DFT results

formula	symmetry	system	theory	remark	formation energy [eV per atom]
Rb2NaInBr4	P2/m	-	rMS-RPBEl	-	-1.42
Hf3 O8 Sn1	P4̄3m, cubic	-	GGA-PBEsol	-	-3.15
Ac1 Ga1 Se2	P2₁/m, monoclinic	-	r2SCAN+rVV10	-	-1.60
Al3 Au1 Pd5 Zr3	Imm2, orthorhombic	-	AM05	doubtful: it includes the strain energy of another functional's geometry	-0.77
Sn3C5	P-43m	-	vdW-DF-cx	-	1.11
Cu63In	Fm-3m	no spin	r²SCAN	-	0.01
PbHg3S3Te	R3m	-	r²SCAN	-	-0.19
As1 K1 S1 Se1	Cc, monoclinic	-	r2SCAN+rVV10	-	-0.74
Ag3 Hg1 Mg2	P3̄m1, trigonal	-	MACE-MPA-0 (machine-learned potential)	-	-0.15
Ag2 Au1 Ba1 In1	Imm2, orthorhombic	-	r²SCAN	-	-0.40
P3 Pd1	Im3̄, cubic	-	r²SCAN	-	-0.29
B4 Ta1 Y1	P6/mmm, hexagonal	-	r²SCAN	-	-0.79
Ba1 Cu2 O10 Pt1 Sr2 Y2	Cm, monoclinic	-	r²SCAN	-	-2.42
I2 O4 Pb3 Te1	Amm2, orthorhombic	-	r²SCAN	-	-1.19
HgAl4As4Se	R3m	-	r²SCAN	-	-0.57
Cu1 Dy2 O5 Sr1	Pnma, orthorhombic	-	r2SCAN+U	-	-3.08